{"formula": "CaSc4In5", "sg": "P4/mmm", "xc": "DFT (r2SCAN)", "Re(ε) at 633 nm": -2.2, "imaginary part of the dielectric constant at a wavelength of 633 nm": 21}